## Sc3In2N5 (space group Immm, #71), Ti atom occupying a Sc lattice site (site 1 of 2), substituted fraction x = 1/9
DFT-PBEsol results
remark: doubtful: it includes the strain energy of another functional's geometry
substitution energy E_sub: 1.2 eV

## TlTaBr8 (space group P-1, #2)
hybrid DFT (HSE06) results
theoretical band gap: 2.5 eV

## In2SeS (space group C2/c, #15)
r2SCAN+rVV10 results
E_form: -0.7 eV per atom

## Ba2GeBr6 (space group P31m)
r2SCAN+rVV10 results
magnetization M: 0.0 μ_B/atom